First-principles data

Pb3CdTe4 (Pmmm), (001) in-plane biaxial strain of -1% by HSE06 -> cell volume per atom 32.5 Å³/atom